Compound  Symmetry  Method  Enthalpy of formation [eV/atom]
FeMnRb2Se4  #70  r2SCAN+rVV10  -0.98